Formula & Space group & Method & Remark & Result \\
\hline
Cs$_2$SrCl$_4$ & No. 139 & r²SCAN+rVV10 & - & cell volume V 537.7 Å³; number of atoms in the cell 14 \\
InGa$_3$Te$_4$I$_4$ & No. 1 & optPBE-vdW & - & volume of the conventional unit cell (12 atoms) 465.0 Å³; volume per atom 38.75 Å³ \\
In2AlNAs2 & I-4m2 & r²SCAN+D3(BJ) & - & conventional cell volume 257.8 Å³; number of formula units Z 2 \\
Ti$_6$V$_6$MnCu$_2$ & No. 69 & DFT-PBEsol & - & unit cell volume (60 atoms) 827.9 Å³ \\
Gd2O3 & C2/m & SevenNet-0 (machine-learned potential) & - & volume of the conventional unit cell 144.6 Å³; number of formula units Z 2; volume per atom 14.46 Å³ \\
Rh$_3$CdIn$_2$ & No. 164 & DFT (r2SCAN) & - & volume of the conventional unit cell 97.98 Å³; number of atoms in the cell 6; volume per atom 16.33 Å³ \\
C$_4$Cl$_4$S$_3$ & No. 2 & HSE06+D3(BJ) & - & volume of the conventional unit cell 458.4 Å³; number of atoms in the cell 22; volume per atom 20.84 Å³ \\
Eu2PO3N & Cmc21 & r²SCAN+rVV10 & - & unit cell volume 402.9 Å³; number of formula units Z 4 \\
In$_2$Al$_2$GaN$_4$As & No. 44 & BEEF-vdW & - & unit cell volume (Z = 2) 296.6 Å³ \\
LiSbF$_6$ & No. 225 & SevenNet-l3i5 (machine-learned potential) & - & unit-cell volume (Z = 4) 504.2 Å³; volume per atom 15.76 Å³ \\
ZnCr2O4 & Fd-3m & r²SCAN+U & - & unit cell volume (56 atoms) 577.9 Å³ \\
tetragonal SiS$_2$ & No. 122 & DFT (r2SCAN) & - & unit-cell volume 268.3 Å³; number of formula units Z 4; volume per atom 22.36 Å³ \\
ScGe3N5 & Pnma & DFT (r2SCAN) & - & unit cell volume 451.8 Å³; number of formula units Z 4; volume per atom 12.55 Å³ \\
NaGdF4 & P1 & DFT (r2SCAN) & - & unit cell volume (Z = 3) 225.0 Å³ \\
perovskite LaYO$_3$ & - & DFT-PBE & - & volume of the conventional unit cell (Z = 4) 309.3 Å³ \\
pyrochlore Sm$_2$Zr$_2$O$_7$ & - & r²SCANh & - & unit cell volume (Z = 8) 1192 Å³; volume per atom 13.54 Å³ \\
CrHfAs2 & P-3m1 & optPBE-vdW & - & unit cell volume 74.55 Å³; number of atoms in the cell 4; volume per atom 18.64 Å³ \\
LiSr$_2$Ge$_3$ & No. 70 & r²SCAN+rVV10 & - & unit cell volume (96 atoms) 2364 Å³ \\
CrNiIr$_2$ & No. 139 & DFT (r2SCAN) & - & cell volume 103.8 Å³; number of atoms in the cell 8; volume per atom 12.98 Å³ \\
In2Te3 & C2/m & r²SCAN+rVV10 & - & unit cell volume 730.6 Å³; number of atoms in the cell 20 \\
Y$_{15}$Bi$_{16}$MoO$_{48}$ & No. 146 & DFT (r2SCAN) & - & volume of the conventional unit cell (hexagonal axes) 3770 Å³; number of formula units Z 3; volume per atom 15.71 Å³ \\
RhCo & No. 156 & DFT-PBE & not the ground state & volume of the conventional unit cell 50.74 Å³; number of atoms in the cell 4 \\
TiNiSi & No. 216 & PET-OMat-S (machine-learned potential) & - & unit-cell volume (12 atoms) 173.4 Å³ \\
MnVI$_4$ & No. 43 & r²SCAN+U+rVV10 & - & conventional cell volume 1564 Å³; number of atoms in the cell 48 \\